First-principles data

crystal & space group & system & method & result \\
\hline
CaMgGa$_{2}$ & Fm$\bar{3}$m, No. 225 & - & SevenNet-l3i5 (machine-learned potential) & lowest zone-center optical phonon frequency (negative if imaginary) 111.3 cm-1 \\
AlB2-type CrB2 & P6/mmm & - & DFT-r2SCAN & lowest zone-center optical phonon frequency (negative if imaginary) 421.9 cm-1 \\
Hf$_{2}$Zn$_{2}$Sn & Cmmm, No. 65 & - & DFT-HSE06 & lowest zone-center optical phonon frequency (negative if imaginary) 80.89 cm-1 \\
Y4NiGa3 & Imm2 & - & SevenNet-l3i5 (machine-learned potential) & lowest zone-center optical phonon frequency (negative if imaginary) 42.10 cm-1 \\
ordered Hf$_{0.5}$Zr$_{0.5}$O$_{2}$ & Pc, No. 7 & +1% (001) biaxial strain & DFT-r2SCAN & lowest zone-center optical phonon frequency (negative if imaginary) 121.2 cm-1; average ε$_{∞}$ 4.874; direction-averaged n(0) 2.208 \\
wurtzite GaAs & P63mc & +2.25% shear strain between [0001] and [11-20] & bond-order (force field) & lowest zone-center optical phonon frequency (negative if imaginary) 93.26 cm-1 \\
NbSbP2O10 & P4mm & -0.8% biaxial strain in the (001) plane & DFT-PBEsol & lowest zone-center optical phonon frequency (negative if imaginary) -99.65 cm-1; average ε$_{∞}$ 4.045; direction-averaged n(0) 2.011; birefringence n$_{∥}$ − n$_{⊥}$ relative to the optic axis 0.007 \\
NaMgLa$_{2}$ & Pmm2, No. 25 & - & PET-OMat-S (machine-learned potential) & lowest zone-center optical phonon frequency (negative if imaginary) 61.59 cm-1 \\
InGaTe2 & P3m1 & - & PET-OMat-S+D3(BJ) (machine-learned potential) & lowest zone-center optical phonon frequency (negative if imaginary) 19.84 cm-1 \\
Sc$_{2}$GeS & R$\bar{3}$m, No. 166 & - & DFT-PBEsol & lowest zone-center optical phonon frequency (negative if imaginary) 189.6 cm-1; 300 K lattice-scattering resistivity in the basal plane 30.67 μΩ·cm; phonon-limited resistivity along the c axis at room temperature 45.02 μΩ·cm; electron-phonon coupling parameter 0.258; electron mean free path at room temperature 8.581 nm \\
AgAu$_{2}$InSb$_{2}$ & P$\bar{4}$m2, No. 115 & - & WC & lowest zone-center optical phonon frequency (negative if imaginary) 25.30 cm-1 \\
ordered In$_{0.75}$Al$_{0.25}$P$_{0.25}$As$_{0.75}$ & R3m, No. 160 & +3% uniaxial deformation along [1$\bar{1}$00] & HISS & lowest zone-center optical phonon frequency (negative if imaginary) 42.05 cm-1 \\